Computed values

Within PBEsol, Y2CdMgAs2O2 (P-4m2) is found to have a unit cell volume of 144.9 Å³ and a number of formula units Z of 1. Within PBE, the barium manganese carbide Ba2Mn5C4 (Fmm2, #42) is found to have a unit cell volume of 572.0 Å³ and a number of atoms in the cell of 44. Within PET-OMat-S (machine-learned potential), La2TeSeH2 (P-6m2) is found to have a unit cell volume (Z = 1) of 128.7 Å³. Na3BrF2 (P-3m1, #164) was studied in B1WC, where its unit cell volume equals 99.02 Å³ and its number of formula units Z equals 1. Within r2SCAN, intermetallic Ba2Au3Zn4Bi (P-4m2, #115) is found to have a unit cell volume of 238.4 Å³ and a number of formula units Z of 1. Within PET-OMAD-S (machine-learned potential), Sn2GeSi (P-4m2, #115) is found to have a unit cell volume (4 atoms) of 110.8 Å³. the zinc manganese fluoride Zn3Mn2F12 (C2/m, #12) was studied in r²SCAN+U+rVV10, where its unit cell volume (34 atoms) equals 407.3 Å³ and its volume per atom equals 11.98 Å³. GeBiGaSe4 (I-4m2) was studied in LDA, where its unit cell volume equals 331.0 Å³ and its number of atoms in the cell equals 14. α-cristobalite silicon dioxide was studied in PET-OMAD-S (machine-learned potential), where its unit cell volume equals 178.5 Å³, its number of atoms in the cell equals 12 and its volume per atom equals 14.87 Å³. RbTeS2 (P1) was studied in HSE06, where its unit cell volume equals 281.0 Å³ and its number of atoms in the cell equals 8. KCaPO4 (P21/c, #14) was studied in PET-OMAD-S (machine-learned potential), where its unit cell volume (Z = 8) equals 941.6 Å³. Within r2SCAN, intermetallic V2Al3 (P-1, #2) is found to have a unit cell volume (Z = 1) of 71.68 Å³.